DFT results

According to HSE06 hybrid DFT, Zr3TaNi2 (Fmm2) has a unit cell volume of 417.6 Å³, a number of atoms in the cell of 24 and a volume per atom of 17.40 Å³.

According to HSE06 hybrid DFT, SrAlSiN3 (P21) has a unit cell volume (12 atoms) of 146.0 Å³.

According to r2SCAN meta-GGA, PtPd4Ag4 (I4/mmm) has a unit cell volume (18 atoms) of 286.6 Å³.

At the DFT (PBEsol) level, Sn2C (Imma) shows a unit cell volume (Z = 4) of 244.1 Å³ and a volume per atom of 20.34 Å³.

According to r2SCAN meta-GGA, TiSn4C5 (P3m1) has a unit cell volume (Z = 1) of 154.8 Å³.

According to DFT (PBEsol), BeCd3S4 (P-43m) has a unit cell volume (Z = 1) of 173.2 Å³.

According to r2SCAN meta-GGA, WFeSi (Ama2) has a unit cell volume (Z = 8) of 293.8 Å³.

According to DFT (PBE), NiCuAl (Imm2) has a unit cell volume (Z = 2) of 73.17 Å³.